Computed values

Sc₁₂Ni₆Pd in Im3̄ by DFT (r2SCAN) → electric field gradient Vzz at Sc -1.47 ×10²¹ V/m², electric field gradient asymmetry η at the scandium nucleus 0.62, Sc quadrupolar coupling constant CQ (absolute value) 7.84 MHz, highest nuclear quadrupole resonance frequency of scandium 1.61 MHz, electric field gradient Vzz at Ni -6.88 ×10²¹ V/m², electric field gradient asymmetry η at the nickel nucleus 0.88
Ca₂Pd₂Al in Fdd2 by DFT (r2SCAN) → electric field gradient Vzz at Ca -2.77 ×10²¹ V/m², electric field gradient asymmetry η at the calcium nucleus 0.85, Ca quadrupolar coupling constant CQ (absolute value) 2.73 MHz, highest nuclear quadrupole resonance frequency of calcium 0.540 MHz, electric field gradient Vzz at Pd -10.9 ×10²¹ V/m², electric field gradient asymmetry η at the palladium nucleus 0.46
Mn₃Sb₄(N₂H₄)₂(OH)₂S₈ in P1̄ by r2SCAN+rVV10 → electric field gradient Vzz at O 10.3 ×10²¹ V/m², electric field gradient asymmetry η at the oxygen nucleus 0.13, O quadrupolar coupling constant CQ (absolute value) 6.35 MHz, highest nuclear quadrupole resonance frequency of oxygen 1.90 MHz
Ni2CuIn in Pmmn by DFT (r2SCAN) → electric field gradient Vzz at Ni 0.84 ×10²¹ V/m², electric field gradient asymmetry η at the nickel nucleus 0.14, Ni quadrupolar coupling constant CQ (absolute value) 3.30 MHz, highest nuclear quadrupole resonance frequency of nickel 1.66 MHz, electric field gradient Vzz at Cu 0.65 ×10²¹ V/m², electric field gradient asymmetry η at the copper nucleus 0.71